Simulation summary

At the HSE06 level, As₄CdGa₄S in R3m, rhombohedral shows a computed Eg^dir of 1.33 eV.